According to r2SCAN with HSE06 band edges, a Cu vacancy in wurtzite-stannite Cu2CdGeS4 in Pmn21 (in the growth limit that most favours this defect) has a formation energy with Fermi level at valence band top (charge 0) of 0.89 eV and a formation energy with Fermi level at valence band top (charge -1) of 0.98 eV. According to r2SCAN with HSE06 band edges, P on As's site in skutterudite CoAs3 in Im-3 (in the growth that favours it most) has a formation energy with Fermi level at valence band top (charge 0) of 0.16 eV. According to r2SCAN+rVV10 with HSE06 band edges, interstitial H in MgCdTe2 in Pmn21 (in the growth that favours it most) has a formation energy with Fermi level at valence band top (charge +1) of 0.90 eV and a formation energy with Fermi level at valence band top (charge -1) of 3.23 eV. At the r2SCAN with HSE06 band edges level, Sb vacancy in Ba2DySbO6 in Fm-3m (in the growth that favours it most) shows a formation energy with Fermi level at valence band top (charge +3) of 2.74 eV, a formation energy with Fermi level at valence band top (charge +2) of 4.03 eV, a formation energy with Fermi level at valence band top (charge 0) of 7.23 eV, a formation energy with Fermi level at valence band top (charge -1) of 8.88 eV and a formation energy with Fermi level at valence band top (charge -2) of 11.47 eV.